With r²SCAN, we obtain for YAsO4 [P21/c] an electron density of states mass of 0.50 m_e, an effective density of conduction states at 300 K of 8.8e+18 per cm³, a distance to the next conduction band of 0.86 eV, a hole mass of 12 m_e, a hole density of states mass of 14 m_e and an effective density of valence states at 300 K of 1.3e+21 per cm³. With r2SCAN+rVV10, we obtain for Ac2SnO2 [I4/mmm] a net magnetic moment of 0.00 μB per atom. With r2SCAN+rVV10, we obtain for CaLaY2Se4 [P2/m] a shear modulus of 42.0 GPa, a Young's modulus of 106 GPa, a Poisson ratio of 0.26, a density of 5.55 g/cm³, a hydrostatic bulk modulus of 75.1 GPa and a universal anisotropy index of 1.9. Calculations on platinum(110) deposited on lanthanum hafnate (110) with r2SCAN+rVV10 with HSE06 band edges (remark: this method failed a lab check: a barrier's change between two metals on one substrate) yield an electron barrier of 2.83 eV and a hole barrier of 3.07 eV. Calculations on Sc4Rh [I4/m] with r²SCAN yield a bulk modulus of 69 GPa. With r2SCAN shifted to the HSE06 gap, we obtain for Sr3PdIrO6 [C2/c] a theoretical onset above band gap of 0.06 eV, an onset of direct absorption at 10 per μm of 2.43 eV, a direct absorption at 589 nm of 9.1 per μm and an efficiency of an ideal solar cell 0.5 μm thick by direct absorption of 28.4 %. Calculations on Ce6Mg23C [Fm-3m] with r²SCAN yield an interband ε2 (3 eV) of 9.8 and an interband ε2 (5 eV) of 2.7. Calculations on SbTeSe glass (atomic ratio Sb:Te:Se = 12:49:39) with r2SCAN+rVV10 (remark: a learned potential made the glass; this method failed its lab check; its conductivities tend to be low) yield a Allen-Feldman thermal conductivity at 300 K of 0.143 W/(m K) and a thermal diffusivity at 300 K of 0.118 mm²/s.